Calculated properties

1. PbCdO₂ [Pnma], at 8 GPa: DFT (r2SCAN) lattice parameter b 3.553 Å, c lattice constant 11.70 Å, ρ 9.789 g/cc, mean nearest-neighbor separation 2.229 Å, mean distance d_avg of the 5 nearest atoms from the Cd site 2.246 Å